First-principles data

According to HSE06, the (100) surface of Mg3HgSe4 (P-43m) (ending in Hg (out of MgHg) over 2 Se, from the bulk band edges) has a surface electron affinity (EA) of 4.20 eV.
According to r2SCAN, tetragonal SrRh2GaGe (P4/nmm) has a heat of formation of -0.79 eV/atom.
According to r2SCAN, cubic ErAuCu4 (F-43m) has an electronic density of states near the Fermi level (within about 0.4 eV) of 1.130 states/eV per atom, a spin polarisation in the vicinity of the Fermi level of -56.57 % and a maximum atom-resolved spin moment of 2.786 μB.
At the r2SCAN+rVV10 level, orthorhombic YLuS3 (Cmcm) shows a harmonic average of the effective mass of holes over crystal directions of 0.615 m₀.
According to r2SCAN, cubic IrSbTe (P213) has a second-order elastic constant C11 of 279 GPa, a second-order elastic constant C12 of 60.9 GPa and a second-order elastic constant C44 of 77.1 GPa.
According to r2SCAN, orthorhombic MnFe (Pmmn) has a principal EFG component Vzz at the Mn site of -1.11 ×10²¹ V/m², a (Vxx − Vyy)/Vzz at the Mn site of 0.57, a magnitude of CQ(Mn) of 8.83 MHz, a highest Mn NQR frequency of 2.51 MHz, a principal EFG component Vzz at the Fe site of 4.23 ×10²¹ V/m² and a (Vxx − Vyy)/Vzz at the Fe site of 0.37.
According to DD-RSH-CAM, a Hf-on-Ag antisite defect in monoclinic CsAgHfTe3 (P21/m) has a charge-state transition level (2+/3+) referenced to the VBM of 0.14 eV, a charge-state transition level (2+/3+) under the CBM of 0.82 eV, a charge-state transition level (+/2+) referenced to the VBM of 0.33 eV, a charge-state transition level (+/2+) under the CBM of 0.63 eV, a charge-state transition level (0/+) referenced to the VBM of 0.85 eV and a charge-state transition level (0/+) under the CBM of 0.11 eV.
At the r2SCAN level, tetragonal Y4P3S (I4/mmm) shows a density of states at the Fermi energy of 0.20 per eV per atom.
According to r2SCAN, RuRh3 (P4/mmm) has a second-order elastic constant C11 of 569 GPa, a second-order elastic constant C12 of 120 GPa, a second-order elastic constant C13 of 203 GPa, a second-order elastic constant C33 of 477 GPa, a second-order elastic constant C44 of 208 GPa and a second-order elastic constant C66 of 134 GPa.
At the r2SCAN+U level, a neutral O vacancy in orthorhombic La3MoO7 (P212121) (Wyckoff position 4a at (0.21, 0.96, 0.87), O-rich limit) shows a formation energy E_f of 3.92 eV.
According to r2SCAN+U, monoclinic Zr3TiF15 (C2/c) has a m*_DOS (electrons) of 5.4 m₀, a conduction band effective density of states Nc at room temperature of 3.2e+20 cm⁻³, an energy of the next same-spin conduction band above the lowest conduction band of 0.00 eV, an energy distance to the bottom of the conduction band of opposite spin of 0.22 eV, an effective mass (holes) of 30 m₀ and a density of states effective mass of holes of 15 m₀.
According to r2SCAN, orthorhombic ordered TiGe0.5Si1.5 (Pmmn) has a density of states at the Fermi energy of 0.22 per eV per atom.
At the HSE06 level, Mg at the Hf position next to Ca at the Hf position in monoclinic hafnium oxide (remark: Ca_Hf–Mg_Hf(-4) may not be converged; shallow levels aren't counted) shows a most negative stable charge state of -4 e.
According to HSE12s, trigonal MgCuAs(11-20) surface (P3m1) (6.2 Å thick layer) has a surface electron affinity (EA) of 4.42 eV.
According to r2SCAN, eakerite (Ca2Al2SnSi6O18(OH)2·2H2O) has a b-axis hole mass mh,b of 2.8 m₀ and an effective mass of holes in the a direction of 3.1 m₀.
At the r2SCAN level, tetragonal Sr3Ge2 (P4/mbm) shows an energy above the convex hull of 90 meV atom⁻¹, a cohesive energy per atom of 3.22 eV/atom and a ρ_calc of 4.20 g/cc.
According to PBEsol+D3(BJ), NaAgIn2Te4 (I-42m) (remark: doubtful: the gap is so narrow that the bands may be inverted) has an electron effective mass of 0.06 m₀.
According to rVV10, triclinic C8H8OSe2 (P-1) has a harmonic average of the effective mass of holes over crystal directions of 2.293 m₀, a Hill-averaged shear modulus GH of 4.72 GPa, a Hill-averaged Young's modulus of 12.72 GPa and an isotropic Poisson ratio (VRH) of 0.349.
According to r2SCAN, orthorhombic La2Pd2Ge3 (Cmcm) has a n(La 5d) per atom summed over filled states of 2.2, a La 5d-band center vs. EF (occupied states) of -2.54 eV, a n(La 4f) per atom summed over filled states of 0.2, a La 4f-band center vs. EF (occupied states) of -1.86 eV, a n(Pd 4d) per atom summed over filled states of 9.2 and a Pd 4d-band center vs. EF (occupied states) of -3.27 eV.
At the r2SCAN+rVV10 level, rhombohedral Li4Y3NpTe8 (R-3m) shows an effective mass of conduction electrons within the a–b plane of 0.35 m₀ and an electron effective mass along [001] of 0.52 m₀.
According to r2SCAN, orthorhombic PtCu5Zn6 (Cmmm) has a ratio of absorption cross-section to particle volume for a small sphere suspended in water at wavelengths of 400 to 700 nm of 27 μm²/μm³ and a ratio of absorption cross-section to particle volume for a small sphere suspended in water at wavelengths of 700 to 1350 nm of 0.94 μm²/μm³.
According to r2SCAN+U, monoclinic CuBe2F6 (C2/c) has an energy above the convex hull of 25 meV atom⁻¹ and a ρ_calc of 3.28 g/cc.
At the r2SCAN+rVV10 level, tetragonal BaZrAs (P4/nmm) shows a principal EFG component Vzz at the Ba site of -4.99 ×10²¹ V/m², a (Vxx − Vyy)/Vzz at the Ba site of 0.02, a magnitude of CQ(Ba) of 28.5 MHz, a highest Ba NQR frequency of 14.2 MHz and a principal EFG component Vzz at the Zr site of 1.89 ×10²¹ V/m².
At the HSE06 level, trigonal AgScSe2 (P3m1) shows a calculated E_gap of 2.01 eV.
According to r2SCAN, monoclinic ordered Ga0.5Al0.5PO4 (C2) has an RMS atomic displacement (Ga, a axis, 298 K) of 0.100 Å, an rms displacement of Ga along the b axis at 298 K of 0.101 Å, an rms thermal displacement of Ga atoms parallel to c at 298 K of 0.095 Å, an RMS atomic displacement (Al, a axis, 298 K) of 0.098 Å, an rms displacement of Al along the b axis at 298 K of 0.097 Å and an rms thermal displacement of Al atoms parallel to c at 298 K of 0.099 Å.
At the r2SCAN with HSE06's shift level, glassy Ga0.23Ge0.08Te0.48Se0.21 (remark: a learned potential made the glass) shows a refractive index (1550 nm) of 3.736.
At the r2SCAN level, tetragonal TiMo5Si4 (P4/mmm) shows an electronic density of states near the Fermi level (within about 0.2 eV) of 0.805 states/eV per atom.
At the HSE06 level, hexagonal TbIr3B2 (P6/mmm) shows a Seebeck coefficient along a at zero doping and T = 300 K of -4 uV/K, a Seebeck coefficient along a at zero doping and T = 600 K of -8 uV/K, a Seebeck coefficient along a at zero doping and T = 900 K of -12 uV/K, a thermoelectric power of the undoped crystal parallel to the c axis at room temperature of -6 uV/K, a thermoelectric power of the undoped crystal parallel to the c axis at 600 K of -11 uV/K and a thermoelectric power of the undoped crystal parallel to the c axis at 900 K of -16 uV/K.
At the r2SCAN level, monoclinic Sc3Zn4Ge4 (C2/m) shows an average interband ε₂ between 800 and 2500 nm of 38.
According to r2SCAN+SOC, orthorhombic ordered CsPbI1.5ClBr0.5 (Amm2) has a harmonic average of the effective mass of holes over crystal directions of 0.187 m₀.
At the HSE06 level, rhombohedral InCrF6 (R-3) shows an electronic contribution to the dielectric constant of 2.33, a refractive index n of 1.53, a birefringence of 0.019, a R (below Eg) of 0.043 and an electronic part of the polarisability (αel) of 7.67 Å³ per formula unit.
According to Boltzmann equation in PET-MAD, on a structure that the potential relaxed and DFT didn't, AgMgAuO4 (C2/c) (temperature: 300) has a mean lattice thermal conductivity κL at room temperature (BTE, machine learning potential) of 3.55 W/m-K, a κL along the highest-κL direction (BTE, MLIP, 300 K) of 4.62 W/m-K, a smallest eigenvalue of κ_lat (ML potential, phonon BTE, T = 300 K) of 2.72 W/m-K, a κL,max/κL,min at room temperature (MLIP, BTE) of 1.70, an average lattice thermal conductivity without isotope scattering at room temperature from the Boltzmann transport equation with a machine-learned interatomic potential of 3.57 W/m-K and an average phonon linewidth as a percentage of frequency at room temperature from a BTE calculation with a machine learning potential (MLP) of 3.54 %.